Calculated properties

When Co$_4$Pt$_2$Ni$_2$Al$_3$Si in Fmm2 is calculated with r²SCAN (remark: doubtful: the cell isn't fully relaxed), the unit cell volume is 668.0 Å³ and the number of atoms in the cell is 48.
When PbSnO3 in R-3 is calculated with LDA, the unit cell volume (hexagonal axes, Z = 6) is 475.1 Å³.
We ran MACE-MPA-0 (machine-learned potential) on the niobium nitride NbN in I4$_1$md and found that its unit cell volume (Z = 4) is 88.02 Å³.
We ran LDA on the magnesium antimonide Mg$_3$Sb$_2$ in Pn$\bar{3}$m and found that its unit cell volume is 287.3 Å³, its number of formula units Z is 2 and its volume per atom is 28.73 Å³.
We ran r²SCAN on Zr2RhAu6 in C2/m and found that its unit cell volume (18 atoms) is 320.5 Å³ and its volume per atom is 17.81 Å³.
When Ag$_2$Ga$_4$As$_2$Se$_3$S in C2 is calculated with WC, the unit cell volume (24 atoms) is 571.2 Å³.
When dolomite-type BaB$_2$SnO$_6$ is calculated with PBE, the unit cell volume (hexagonal axes, Z = 3) is 397.4 Å³.
We ran PBEsol on Ag$_2$ScGaSSe$_3$ in P1 and found that its unit cell volume (8 atoms) is 195.8 Å³.
We ran PBE+U on MgMnB3O7 in Cmme and found that its unit cell volume is 423.8 Å³ and its number of atoms in the cell is 48.
We ran r²SCAN on Li$_2$Ga$_2$Se$_3$Te in C2 and found that its unit cell volume (16 atoms) is 398.3 Å³.
When the Mg-Nb-Ir compound MgNb$_2$Ir$_3$ in P4/mmm is calculated with r2SCAN+D3(BJ)-ATM, the unit cell volume (Z = 1) is 93.10 Å³.
When the scandium zinc sulfide Sc$_4$ZnS$_2$ in Cmcm is calculated with r²SCAN, the unit cell volume is 548.0 Å³ and the number of atoms in the cell is 28.
When the lithium manganese oxide LiMnO$_2$ in Pmmn is calculated with r2SCAN+U+rVV10, the unit cell volume is 72.72 Å³, the number of atoms in the cell is 8 and the volume per atom is 9.090 Å³.
We ran PBE+D3(BJ) on the magnesium cadmium zinc selenide MgCd$_2$ZnSe$_4$ in Amm2 and found that its unit cell volume is 431.4 Å³, its number of atoms in the cell is 16 and its volume per atom is 26.96 Å³.
When the lanthanum magnesium indium carbide La$_6$MgInC$_2$ in Pmc2$_1$ is calculated with r2SCAN+rVV10, the unit cell volume (Z = 2) is 579.4 Å³.
When the Ba-Mg-In compound Ba$_2$MgIn$_3$ in Fmmm is calculated with r²SCAN, the unit cell volume is 1648 Å³, the number of atoms in the cell is 48 and the volume per atom is 34.33 Å³.
When Ba$_2$Ca$_2$Sb$_2$O in I4/mmm is calculated with r2SCAN+rVV10, the unit cell volume is 420.1 Å³ and the number of formula units Z is 2.
We ran HSE06+D3 on C$_{10}$H$_2$F$_4$O$_2$Te in P$\bar{1}$ and found that its unit cell volume (Z = 2) is 486.5 Å³ and its volume per atom is 12.80 Å³.
When CdZn(SeCN)$_4$ in P1 is calculated with r²SCAN, the unit cell volume is 341.6 Å³ and the number of atoms in the cell is 14.
When lithium manganese tin fluoride (LiMnSn₂F₁₁) in C2/m is calculated with PBE+U, the unit cell volume (30 atoms) is 424.8 Å³.
When the indium gallium aluminum antimonide In$_3$GaAlSb$_5$ in Imm2 is calculated with PET-MAD-S 1.6 (machine-learned potential), the unit cell volume is 652.0 Å³ and the number of formula units Z is 2.
When Zn$_4$S$_3$Te in P3m1 is calculated with PET-OMat-S (machine-learned potential), the unit cell volume is 179.2 Å³, the number of formula units Z is 1 and the volume per atom is 22.39 Å³.
When the Mo-Ag-Ni-Al compound Mo$_2$Ag$_2$NiAl$_3$ in P4mm is calculated with HISS (remark: doubtful), the unit cell volume is 121.8 Å³ and the number of atoms in the cell is 8.
When defect chalcopyrite CdAl$_2$S$_4$ in I$\bar{4}$ is calculated with revPBE, the unit cell volume is 335.9 Å³ and the number of formula units Z is 2.
We ran r²SCAN on Ti2Nb2O9 in Cmcm and found that its unit cell volume is 669.8 Å³ and its number of atoms in the cell is 52.
When alpha-Ca$_3$N$_2$ is calculated with r²SCAN, the unit cell volume (80 atoms) is 1482 Å³.
When Bi$_4$AsTe$_3$SeBr in Cm is calculated with PET-OMat-S+D3(BJ) (machine-learned potential), the unit cell volume (20 atoms) is 627.8 Å³ and the volume per atom is 31.39 Å³.
When the Ag-Mg-Zn compound Ag$_2$MgZn$_3$ in Cmcm is calculated with PBEsol, the unit cell volume is 377.7 Å³ and the number of atoms in the cell is 24.
When MnFe3PtNi in Pm is calculated with MACE-MPA-0 (machine-learned potential), the unit cell volume (6 atoms) is 75.44 Å³ and the volume per atom is 12.57 Å³.
When the sodium iridium selenide NaIrSe$_2$ in R3m is calculated with r²SCAN, the unit cell volume (hexagonal axes) is 250.5 Å³ and the number of formula units Z is 3.
When NiRh3O8 in Fmmm is calculated with r2SCAN+U, the unit cell volume is 1958 Å³ and the number of formula units Z is 16.
We ran r²SCAN on the V-Rh-Ga compound V$_3$Rh$_6$Ga in P2$_1$/m and found that its unit cell volume (20 atoms) is 271.6 Å³ and its volume per atom is 13.58 Å³.